Simulation summary

1. TaHf₂TiO₈ (C222, No. 21): HSEsol (remark: not the ground state) net magnetic moment per formula unit 1.00 μB
2. RuC₃O₃Br₂ (C2/m, No. 12): r2SCAN+rVV10 net magnetic moment per formula unit 0.00 μB
3. GaCuTeS (Cc, No. 9): r2SCANh net moment 0.00 μB/formula unit
4. EuPO₄ (P2₁/c, No. 14): RPBE total spin moment per formula unit 6.0 μB
5. AuI (P3₂21, No. 154): HSE06+D3 magnetic moment 0.00 μB/formula unit
6. IrLa₂Si₂ (Fdd2, No. 43): GGA-PBE net magnetic moment per formula unit 0.00 μB
7. AlV₃Zr₂ (P6₃/mmc, No. 194): r²SCAN magnetic moment 0.9 μB/formula unit
8. Zn₂VHf (P3m1, No. 156): r²SCAN total magnetic moment per formula unit 0.00 μB
9. CdBa₂As₂ (Pnma, No. 62): r²SCAN magnetic moment per formula unit 0.00 μB
10. ZnLiI₃ (Cmc2₁, No. 36): HSE06+D3 net moment 0.00 μB per formula unit
11. CoCdC₂O₆ (R3̄, No. 148): LDA+U (remark: another spin order may be lower) net moment 3.0 μB per formula unit
12. SrHgC₂O₆ (P2₁/c, No. 14): r²SCAN total spin moment 0.00 μB/formula unit
13. SnGaZnSb₃ (R3m, No. 160): r2SCAN+rVV10 net moment per formula unit 0.00 μB
14. CaHgTl (P63mc): r²SCAN net magnetic moment 0.00 μB/formula unit
15. Al₆IrNi₆Si₂ (R3̄m, No. 166): r²SCAN magnetic moment per formula unit 0.00 μB
16. CdBi₂S₄ (Fd3̄m, No. 227): r2SCAN+rVV10 total spin moment 0.00 μB/formula unit